{"formula": "tetragonal CuInGeS4", "sg": "I-4", "case": "+2% biaxial strain in the (100) plane", "xc": "DD-RSH-CAM", "calculated smallest valence-to-conduction band gap at the same k-point [eV]": 2.825}
{"formula": "C5H4N2O3S2", "sg": "P-1", "case": "at 1 GPa", "xc": "rVV10", "calculated smallest valence-to-conduction band gap at the same k-point [eV]": 2.206}
{"formula": "orthorhombic Cd4S3Te", "sg": "Amm2", "xc": "optB86b-vdW", "calculated smallest valence-to-conduction band gap at the same k-point [eV]": 0.164}
{"formula": "monoclinic Cu2InGaSe2Te2", "sg": "C2", "xc": "r2SCAN", "calculated smallest valence-to-conduction band gap at the same k-point [eV]": 0.339}
{"formula": "rhombohedral CaMgPH", "sg": "R-3m", "xc": "HSE03", "calculated smallest valence-to-conduction band gap at the same k-point [eV]": 2.947}
{"formula": "monoclinic Mg3Hg3Se2S4", "sg": "Cm", "case": "on the lattice of Cd3Hg3Se2S4", "xc": "HSE06", "calculated smallest valence-to-conduction band gap at the same k-point [eV]": 1.685}
{"formula": "rhombohedral ScAlN2", "sg": "R-3m", "case": "+2% biaxial strain in the (0001) plane", "xc": "HSE06", "calculated smallest valence-to-conduction band gap at the same k-point [eV]": 2.857}
{"formula": "SnGe4O9", "sg": "C2", "xc": "AK13", "calculated smallest valence-to-conduction band gap at the same k-point [eV]": 4.471}